Computed values

r2SCAN+rVV10 predicts that monolayer GaS in contact with Ga(010) has an unrelaxed W_sep of 0.222 J/m^2, an interfacial separation d_int of 3.643 Å and a WF of the contact of 4.854 eV.
HSE gives orthorhombic Al₂YbSe₄ (space group Cccm) a calculated smallest valence-to-conduction band separation at the same k-point of 2.88 eV and a calculated E_gap with SO coupling of 2.28 eV.
r2SCAN+rVV10 gives monolayer TiS₃ in contact with HfN(100) (remark: the sheet didn't stay whole) an unrelaxed W_sep of 4.287 J/m^2, an interfacial separation d_int of 2.519 Å, a WF of the contact of 2.235 eV and a vacuum level with the sheet relative to that without it of 2.702 eV.
AM05 gives monoclinic CaOF (space group C2/m) (remark: doubtful) a hole effective mass (harmonic mean over directions) of 8.001 m_e.
r2SCAN with spin–orbit coupling gives valence-band holes in rhombohedral In₄CdP₄Se (space group R3m) (remark: The undoped crystal's own electrons and holes change the coefficient by 10 μV/K or more up to 10¹⁸ per cm³ at 900 K, and the second set's often at heavier doping and lower temperature too. Those values hang on the gap, and on giving electrons and holes the same relaxation time. r2SCAN usually makes a gap too narrow. HSE06 gives these bands a gap of 1.24 eV) a S at carrier concentration 1e+18 cm⁻³ and T = 600 K of 584 uV/K, a S at carrier concentration 1e+19 cm⁻³ and T = 600 K of 388 uV/K, a S at carrier concentration 1e+20 cm⁻³ and T = 600 K of 208 uV/K and a S at carrier concentration 1e+21 cm⁻³ and T = 600 K of 77 uV/K.
r²SCAN predicts that Mn5Ge3 (space group I4/mcm) has a V/N of 14.7 A^3/atom.
r²SCAN predicts that cubic NiV₆Si (space group Pm-3) has a net magnetic moment μ of 0.35 μ_B/atom.
r²SCAN gives tetragonal Al₄Pd₃IrLa₂ (space group P-4m2) a V/N of 19.4 A^3/atom.
r²SCAN predicts that monoclinic InZn₅ (space group C2/m) has a C11 of 129 GPa, a C12 of 44.5 GPa, a C13 of 39.2 GPa, a C22 of 142 GPa, a C23 of 55.4 GPa and a C33 of 56.5 GPa.
HSE gives cubic barium hexafluororhodate(IV) (space group Fm-3m) a calculated smallest valence-to-conduction band separation at the same k-point of 2.38 eV.
r2SCAN with HSE06 band edges gives V_F in trigonal yttrium fluoride (space group P-3c1) (12g (0.07, 0.37, 0.92)) (remark: further charges may be stable) a zero-phonon energy for hole capture at a centre of charge 0 of 7.80 eV, a relaxation energy for hole capture in charge state 0 of 2.22 eV, a mean energy of the phonons coupled to hole capture by a centre of charge 0 of 38 meV, a Huang–Rhys factor (lower bound) for hole capture in the 0 charge state of 59.1, a classical nonradiative hole-trapping barrier (defect charge 0 before capture) of 3.51 eV and a PL band maximum ħω_max for radiative capture of a VBM hole in charge state 0 of 5.58 eV.
r2SCAN with HSE06 band edges predicts that Hᵢ in palmierite-type strontium phosphate has a transition level (+/−) above E_v of 4.79 eV and a transition level (+/−) below E_c of 2.65 eV.
r²SCAN predicts that monoclinic SnCu₂MgSeTe₃ (space group Cm) has a minimum optical phonon frequency ω_min at the Γ point (imaginary modes negative) of 50.73 cm⁻¹.
PET-MAD-S 1.6 (machine-learned potential) predicts that tetragonal AlGaIn₂Sb₄ (space group I-42m) has a V/N of 32.0 A^3/atom.
r²SCAN gives Ag2Mg(CO3)2 (space group C2/m) a per-atom electron population of the occupied Ag(4d) states of 9.9, an Ag 4d-band center vs. VBM (occupied states) of -1.67 eV, a per-atom electron population of the occupied C(2p) states of 1.4, a C 2p-band center vs. VBM (occupied states) of -6.89 eV, a per-atom electron population of the occupied O(2p) states of 4.9 and an O 2p-band center vs. VBM (occupied states) of -4.07 eV.
DD-RSH-CAM predicts that Cu vacancy in BaCuSF (space group P4/nmm) has an acceptor level (0/−) above E_v of 0.12 eV and an acceptor level (0/−) below E_c of 3.63 eV.